First-principles data

Crystal & Space group & Theory & Remark & Result \\
\hline
orthorhombic tetraarsenic triselenide & No. 62 & PET-OMat-S+D3(BJ) (machine-learned potential) & - & cell volume 751.2 Å³; number of formula units Z 4; volume per atom 26.83 Å³ \\
TaCoNiSi2 & I-4m2 & DFT (PBEsol) & - & volume of the conventional unit cell (10 atoms) 124.9 Å³ \\
orthorhombic CaAg$_{3}$Si$_{2}$ & No. 65 & DFT (r2SCAN) & - & conventional cell volume (12 atoms) 224.0 Å³ \\
tetragonal ordered Ta$_{0.5}$Nb$_{0.5}$Cl$_{4}$ & No. 89 & PET-OMat-S (machine-learned potential) & - & volume of the conventional unit cell (10 atoms) 326.9 Å³ \\
hexagonal CsThSe$_{2}$ & No. 194 & r2SCAN+rVV10 & - & unit cell volume 265.3 Å³; number of formula units Z 2; volume per atom 33.16 Å³ \\
Ir2PdZn4 & I4/mmm & DFT (r2SCAN) & - & unit cell volume (Z = 2) 210.0 Å³ \\
orthorhombic FrRb$_{3}$Br$_{4}$ & No. 65 & hybrid DFT (HSE06) & - & volume of the unit cell (Z = 2) 721.0 Å³ \\
FePt3Ni3 & Cm & DFT (r2SCAN) & - & cell volume (Z = 2) 184.4 Å³ \\
CaCoS2O8 & C2/m & hybrid DFT (HSE06) & - & unit-cell volume 300.7 Å³; number of atoms in the cell 24 \\
trigonal ordered Sn$_{0.25}$Si$_{0.75}$ & No. 156 & DFT (PBEsol) & - & volume of the unit cell 93.10 Å³; number of atoms in the cell 4 \\
tetragonal Na$_{2}$CdSiSe$_{4}$ & No. 121 & hybrid DFT (HSE06) & - & unit cell volume (Z = 2) 386.9 Å³ \\
Ag5Al & P2/m & DFT-LDA & - & unit cell volume 96.38 Å³; number of atoms in the cell 6 \\
trigonal diboron trioxide & No. 145 & DFT (PBEsol) & - & unit cell volume (60 atoms) 442.2 Å³ \\
Nb3V2W3 & Cmmm & MACE-MPA-0 (machine-learned potential) & - & volume of the unit cell (16 atoms) 260.8 Å³ \\
orthorhombic Zr$_{6}$MnAu & No. 47 & DFT (r2SCAN) & - & cell volume (Z = 1) 164.5 Å³ \\
rhombohedral quicksilver & No. 166 & DFT (PBE) & doubtful & cell volume (hexagonal axes) 88.60 Å³; number of atoms in the cell 3 \\